DFT results

At the r2SCAN meta-GGA level, Ba3GeO5 [P-43m] shows a conventional cell volume (9 atoms) of 172.8 Å³.
According to r²SCAN-L, Ba3SrN4Br2 [P1] has a conventional cell volume of 238.7 Å³ and a number of formula units Z of 1.
At the r2SCAN meta-GGA level, BaYZrPdAu [I4mm] shows a conventional cell volume (10 atoms) of 255.7 Å³.
According to r²SCAN+U, LiMnTiF6 [P321] has a conventional cell volume (Z = 3) of 311.9 Å³ and a volume per atom of 11.55 Å³.
At the HSE06 hybrid DFT level, LaLuAg2O2 [Imma] shows a conventional cell volume of 476.9 Å³ and a number of atoms in the cell of 24.
According to r2SCAN meta-GGA, La2RuIr3As4 [P-4m2] has a conventional cell volume of 186.3 Å³ and a number of formula units Z of 1.
According to DFT (PBEsol), IrCuAl4 [R-3m] has a conventional cell volume (hexagonal axes, Z = 3) of 292.8 Å³.
At the PET-OMat-S+D3(BJ) (machine-learned potential) level, CdZn3Se2Te2 [P3m1] shows a conventional cell volume of 215.3 Å³ and a number of formula units Z of 1.
According to r²SCAN+D3(BJ), Re3S3Se2Te [P3m1] (remark: doubtful) has a conventional cell volume (9 atoms) of 178.0 Å³.
According to OFR2, LiFeSn2O6 [R3] (remark: not the ground state) has a conventional cell volume (hexagonal axes) of 334.2 Å³, a number of atoms in the cell of 30 and a volume per atom of 11.14 Å³.
According to DFT-LDA, Ti2S2SeTe [P3m1] has a conventional cell volume of 118.5 Å³ and a number of formula units Z of 1.
According to r2SCAN meta-GGA, LaVMn2 [P3] has a conventional cell volume of 1156 Å³, a number of atoms in the cell of 56 and a volume per atom of 20.64 Å³.
At the r2SCAN meta-GGA level, Nb4GeC2Sb [P-6m2] shows a conventional cell volume of 121.2 Å³ and a number of formula units Z of 1.
According to PBE+U, Ag5Zn2Fe3O10 [C2/m] has a conventional cell volume of 512.8 Å³ and a number of atoms in the cell of 40.
According to WC, NiPdZn2As2 [P-4m2] has a conventional cell volume (6 atoms) of 95.79 Å³ and a volume per atom of 15.97 Å³.
According to r²SCAN+U+rVV10, Cs3FeCl4F2 [P4/mmm] has a conventional cell volume of 267.3 Å³, a number of formula units Z of 1 and a volume per atom of 26.73 Å³.
According to DFT (PBEsol), Zr2N2S [P-3m1] has a conventional cell volume (Z = 1) of 71.28 Å³.
At the SevenNet-0 (machine-learned potential) level, Cs2IBr [P4/mmm] shows a conventional cell volume of 189.6 Å³ and a number of formula units Z of 1.
At the optB88-vdW level, KLaTi2O6 [Fm-3m] shows a conventional cell volume of 481.9 Å³ and a number of formula units Z of 4.
At the PET-MAD-S 1.6 (machine-learned potential) level, Sn2Ge3S2Se3 [R3m] shows a conventional cell volume (hexagonal axes) of 742.2 Å³, a number of atoms in the cell of 30 and a volume per atom of 24.74 Å³.
According to r2SCAN meta-GGA, SrLa3Mg4 [I41/amd] has a conventional cell volume of 1047 Å³ and a number of formula units Z of 4.
At the r2SCAN meta-GGA level, EuHfS3 [Pnma] shows a conventional cell volume of 451.5 Å³ and a number of formula units Z of 4.
According to DFT (PBE), HfTi2Si3C6 [Cm] has a conventional cell volume (Z = 2) of 296.4 Å³.
According to r²SCAN+D4+SOC, Ba3SrZn2S6 [Cm] has a conventional cell volume (24 atoms) of 637.4 Å³ and a volume per atom of 26.56 Å³.